Computed values

Task: estimate the r2SCAN+U+rVV10 result for orthorhombic VSCl2 (Imm2).
Answer: mass density 2.77 g cm⁻³ and energy above the lowest-energy combination of other phases 198 meV atom⁻¹